DFT results

formula, space group, case, theory, remark, α at 589 nm with spin–orbit interaction [per μm]
Sr4SnTe5, No. 44, "gap: HSE06, wavelength: 589, thickness: 500", "r2SCAN with spin-orbit coupling, by independent particles and with the shift to HSE06's gap", rough, 13.78